DFT results

Compound  Symmetry  Case  Functional  Relative DMFT spectral weight of the magnetic ions at the poorer gap edge (taken as 0 for no gap or a gap set by a wide band) [%]
Cu3(AsO4)2  P-1  double counting: following, bands: r2scan, kelvin: 600  r2SCAN+DMFT at 600 K  60